compound	space group	theory	excess of the least direct gap over the band gap by HSE06 with spin-orbit coupling [eV]	narrowing of HSE06's band gap by spin-orbit coupling [eV]
Cd3TeSe2	Fdd2	HSE06 with spin-orbit coupling	0.00	0.19
Li3Zr4Pt4In3Sn	R3m	HSE06 with spin-orbit coupling	0.00	0.01